ZnFe2RuC (space group No. 123); WC (remark: other calculations of this phase find no net moment); net magnetic moment 3.91 μB per formula unit